Calculated properties

| Compound | Symmetry | Method | Remark | Result | lab value |
|---|---|---|---|---|---|
| Fe2ScO2(BO3) | No. 55 | r2SCAN+U | - | energy above hull 0.0 meV/atom; density 4.34 g/cm³ | - |
| CuFeTeO6 | No. 102 | r2SCAN+U | - | energy above hull 2 meV/atom; density 6.01 g/cm³; formation energy with spin-orbit coupling -1.182 eV/atom | - |
| CsTiSnBr6 | No. 5 | r2SCAN+U+rVV10 | - | energy above hull 66 meV/atom; density 3.81 g/cm³; formation energy with spin-orbit coupling -1.340 eV/atom | - |
| Mn3Fe2O8 | No. 12 | r2SCAN+U | - | energy above hull 73 meV/atom; density 4.95 g/cm³ | - |
| SrErIO6 | No. 163 | r2SCAN | 4f levels left out | energy above hull 0.0 meV/atom; density 5.82 g/cm³; formation energy with spin-orbit coupling -2.097 eV/atom | - |
| CsKLi2Se2 | No. 99 | r2SCAN+rVV10 | - | energy above hull 19 meV/atom; cohesive energy 3.12 eV/atom; density 3.55 g/cm³ | - |
| NaCeTeS | No. 160 | r2SCAN+rVV10 | - | energy above hull 29 meV/atom; cohesive energy 4.56 eV/atom; density 4.67 g/cm³; formation energy with spin-orbit coupling -1.789 eV/atom | - |
| vaterite calcium carbonate | No. 15 | r2SCAN | - | energy above hull 7 meV/atom; cohesive energy 6.07 eV/atom; density 2.66 g/cm³ | CaCO3 (R-3c): cohesive energy 2850 kJ/mol (standard enthalpy of atomization); CaCO3 (calcite, R-3c): density 2.71 g/cm³ (at STP) |
| Cs2CaZnF6 | No. 164 | r2SCAN | - | energy above hull 84 meV/atom; cohesive energy 4.21 eV/atom; density 3.99 g/cm³ | - |
| C13H10N4O | No. 2 | r2SCAN+rVV10 | - | energy above hull 234 meV/atom; cohesive energy 5.23 eV/atom; density 1.53 g/cm³ | - |
| CaBi2ScO6 | No. 146 | r2SCAN | - | energy above hull 92 meV/atom; cohesive energy 4.98 eV/atom; density 6.88 g/cm³; formation energy with spin-orbit coupling -2.117 eV/atom | - |
| K6O2BrCl | No. 65 | r2SCAN+rVV10 | - | energy above hull 18 meV/atom; cohesive energy 2.97 eV/atom; density 2.38 g/cm³ | - |